Calculated properties

compound & space group & method & remark & conventional cell volume [Å³] & number of formula units Z \\
\hline
trigonal Ge$_{3}$SeTe$_{2}$ & P3m1, trigonal & BLYP & doubtful: it relaxed to a cell whose proportions differ from the given one's by over 8% & 191.7 & 1 \\